{"formula": "MnRh14Ir intermetallic", "sg": "No. 123", "xc": "r2SCAN meta-GGA", "theoretical band gap with SOC [eV]": 0.00}
{"formula": "γ-Au9In4", "xc": "r2SCAN meta-GGA", "theoretical band gap with SOC [eV]": 0.00}
{"formula": "Hf24(CN)CN29", "sg": "No. 1", "xc": "r²SCANh", "theoretical band gap with SOC [eV]": 1.68, "density [g cm⁻³]": 12.96, "decomposition energy (negative if stable) [meV per atom]": 157}
{"formula": "MgAg2Sb (magnesium silver antimonide)", "sg": "No. 123", "xc": "r2SCAN meta-GGA", "theoretical band gap with SOC [eV]": 0.00}
{"formula": "HgInF (mercury indium fluoride)", "sg": "No. 129", "xc": "r2SCAN meta-GGA", "theoretical band gap with SOC [eV]": 0.00}
{"formula": "Zr2Pt intermetallic", "sg": "No. 140", "xc": "r2SCAN meta-GGA", "theoretical band gap with SOC [eV]": 0.00}
{"formula": "Pd3Au2Sn2 intermetallic", "sg": "No. 166", "xc": "r2SCAN meta-GGA", "theoretical band gap with SOC [eV]": 0.00}
{"formula": "CrRh2Ir", "sg": "Amm2", "xc": "r2SCAN meta-GGA", "theoretical band gap with SOC [eV]": 0.00}
{"formula": "SrZnAs0.5Sb0.5F", "sg": "No. 129", "case": "random mixed crystal", "xc": "HSE06 hybrid DFT", "theoretical band gap with SOC [eV]": 0.85, "theoretical bowing constant of the band gap [eV]": 0.14}
{"formula": "Nb2RuTe4", "sg": "C2/m", "xc": "r2SCAN meta-GGA", "theoretical band gap with SOC [eV]": 0.00}
{"formula": "Ca3LaIr2 intermetallic", "sg": "No. 12", "xc": "r2SCAN meta-GGA", "theoretical band gap with SOC [eV]": 0.00}
{"formula": "TiVW14", "sg": "Cmmm", "xc": "r2SCAN meta-GGA", "theoretical band gap with SOC [eV]": 0.00}
{"formula": "Ba2PtGa intermetallic", "sg": "No. 160", "xc": "r²SCAN+rVV10", "theoretical band gap with SOC [eV]": 0.00}
{"formula": "SrZnBiSb", "sg": "I4/mmm", "xc": "r²SCAN+rVV10", "theoretical band gap with SOC [eV]": 0.00}
{"formula": "Hf2CoP (hafnium cobalt phosphide)", "sg": "No. 11", "xc": "r2SCAN meta-GGA", "theoretical band gap with SOC [eV]": 0.00}
{"formula": "Pt2AuZn intermetallic", "sg": "No. 123", "xc": "r2SCAN meta-GGA", "theoretical band gap with SOC [eV]": 0.00}
{"formula": "Yb2MnSe4", "sg": "Fd-3m", "xc": "r²SCAN+rVV10", "theoretical band gap with SOC [eV]": 0.00}
{"formula": "Pt2InSe3", "sg": "P-3m1", "xc": "r2SCAN meta-GGA", "theoretical band gap with SOC [eV]": 0.00}
{"formula": "Ti2NbSn intermetallic", "sg": "No. 63", "xc": "r2SCAN meta-GGA", "theoretical band gap with SOC [eV]": 0.00}
{"formula": "InGaO2 (indium gallium oxide)", "sg": "No. 166", "xc": "HSE06 hybrid DFT", "theoretical band gap with SOC [eV]": 0.06, "theoretical lowest direct bandgap including spin-orbit interaction [eV]": 0.36}
{"formula": "SrGa2Al2O7", "sg": "No. 15", "case": "random mixed crystal", "xc": "HSE06 hybrid DFT", "theoretical band gap with SOC [eV]": 4.90, "theoretical bowing constant of the band gap [eV]": 0.22}
{"formula": "Mg17PtAl11 intermetallic", "sg": "No. 8", "xc": "r2SCAN meta-GGA", "theoretical band gap with SOC [eV]": 0.00}
{"formula": "NiPt3Ge", "sg": "Pnma", "xc": "r2SCAN meta-GGA", "theoretical band gap with SOC [eV]": 0.00}
{"formula": "Sc6PdAu5 intermetallic", "sg": "No. 65", "xc": "r2SCAN meta-GGA", "theoretical band gap with SOC [eV]": 0.00}
{"formula": "BaIn3Sn intermetallic", "sg": "No. 44", "xc": "r2SCAN meta-GGA", "theoretical band gap with SOC [eV]": 0.00}
{"formula": "Y4AuN3 (yttrium gold nitride)", "sg": "No. 194", "xc": "r2SCAN meta-GGA", "theoretical band gap with SOC [eV]": 0.00}
{"formula": "Sr2AuZn intermetallic", "sg": "No. 11", "xc": "r2SCAN meta-GGA", "theoretical band gap with SOC [eV]": 0.00}
{"formula": "MgTi0.125Ge0.875O3", "sg": "R-3", "case": "random alloy", "xc": "HSE06 hybrid DFT", "theoretical band gap with SOC [eV]": 5.54}
{"formula": "Zr25O30SeS19", "sg": "No. 79", "xc": "HSE06 hybrid DFT", "theoretical band gap with SOC [eV]": 1.79}
{"formula": "KW2O2Br6", "sg": "No. 71", "xc": "r²SCAN+U+rVV10", "theoretical band gap with SOC [eV]": 0.00}
{"formula": "(Ta0.75Sb0.25)2O5", "sg": "No. 15", "case": "random mixed crystal", "xc": "HSE06 hybrid DFT", "theoretical band gap with SOC [eV]": 4.35}
{"formula": "Cs3Pu3SbSe8", "sg": "No. 166", "xc": "r²SCAN+rVV10", "theoretical band gap with SOC [eV]": 0.00}